Computed values

SG4 run on Ga4Al3SbAs6 in R3m, no. 160 finished: volume of the conventional unit cell (hexagonal axes) = 987.5 Å³, number of atoms in the cell = 42, volume per atom = 23.51 Å³
r²SCAN run on ordered In0.8Al0.2Sb in I-4m2, no. 119 finished: volume of the conventional unit cell = 679.5 Å³, number of atoms in the cell = 20, volume per atom = 33.98 Å³
r²SCAN run on barium zincate in I-42d, no. 122 finished: volume of the conventional unit cell = 252.0 Å³, number of atoms in the cell = 16
PBEsol run on LaScAlGaO6 in R3 finished: volume of the conventional unit cell (hexagonal axes, Z = 3) = 323.5 Å³
LDA run on UMn4Al8 in I4/mmm (remark: doubtful) finished: volume of the conventional unit cell = 358.5 Å³, number of atoms in the cell = 26
PET-OMat-S (machine-learned potential) run on LaAl intermetallic in Cmcm, no. 63 finished: volume of the conventional unit cell = 235.4 Å³, number of atoms in the cell = 8
PBE run on Li2Sr2Mg2O5 in P-3m1 finished: volume of the conventional unit cell = 132.6 Å³, number of atoms in the cell = 11
PBEsol run on beryllium zinc cadmium sulfide Be2ZnCdS4 in Pm, no. 6 finished: volume of the conventional unit cell = 140.7 Å³, number of formula units Z = 1